DFT results

Task: estimate the r²SCAN with HSE06 band edges result for VIr on GaAs(001) (remark: this method failed its lab check).
Answer: Schottky barrier height for electrons 0.50 eV and Schottky barrier height for holes 0.72 eV